Simulation summary

Sr4Se3 [R-3m] / GGA-PBEsol / unit-cell volume (hexagonal axes, Z = 3): 702.7 Å³
NaTlCl4 [I41/a, No. 88] / r²SCAN / unit-cell volume: 644.2 Å³ / number of formula units Z: 4
Na2SnGeP2 [P3m1] / r2SCAN+rVV10 / unit cell volume (6 atoms): 139.2 Å³ / volume per atom: 23.20 Å³
InGa3Sb3As [Amm2, No. 38] / GGA-PBE / unit cell volume: 479.9 Å³ / number of atoms in the cell: 16